| crystal | space group | system | functional | remark | result |
|---|---|---|---|---|---|
| monoclinic NdSmBr5 | P2_1/m | - | r²SCAN+rVV10 shifted to the HSE06 gap | 4f levels left out | theoretical energy difference ΔE (absorption onset minus band gap) 0.17 eV; optical absorption edge at 10 μm⁻¹ (direct transitions only) 1.83 eV; direct absorption coefficient at 589 nm 12 per μm; η_max of an ideal 0.5 μm thick solar cell (direct transitions only) 23.5 % |
| cubic LiPdGa2 | Fm-3m | - | phonons alone in PBEsol, at 300 K | - | electron λ_mfp(300 K) 11.7 nm |
| rhombohedral InAlO3 | R-3 | for T = 600 K | r²SCAN | - | lattice thermal conductivity along the a axis 5.9 W m⁻¹ K⁻¹; lattice thermal conductivity along the b axis 5.9 W m⁻¹ K⁻¹; c-axis phonon thermal conductivity k_ph 6.3 W m⁻¹ K⁻¹ |
| cubic ZnS(110) on a monoclinic Al2O3(100) substrate | - | - | r²SCAN+rVV10 | - | ideal work of separation 0.357 J m-2; minimum interfacial distance 2.24 Å; interface dipole potential step ΔV 0.319 eV |
| orthorhombic Ba2TaO5 | Pnma | - | r²SCAN | - | average atomic basin volume of barium from Bader analysis 23.3 Å3; average atomic basin volume of tantalum from Bader analysis 9.3 Å3; average atomic basin volume of oxygen from Bader analysis 14.5 Å3 |
| Ti6BSe2 | P-62m | - | r²SCAN | - | unscreened Drude plasma frequency ħω_p 2.26 eV; lowest of the three principal unscreened plasma energies 1.96 eV; first (lowest) plasmon energy 20.06 eV; solar-weighted absorptance of an optically thick sample 42 %; T_lum (film thickness 10 nm) 20 %; hyperbolic window width 0.00 eV |
| Pb4MgSeTe4 | I4/mmm | on the lattice of Pb4CdSeTe4 | vdW-DF-cx | - | theoretical smallest valence-to-conduction band gap at the same k-point 0.995 eV |
| scheelite-type LuVO4 | I41/a | - | HSE | - | ΔE_f -3.1 eV per atom |